formula & symmetry & theory & volume [Å³/atom] \\
\hline
LiBiSnTe$_3$ & Imm2, no. 44 & r2SCAN+rVV10 & 30 \\
VMoIrCu & Pmmm & PBEsol & 13 \\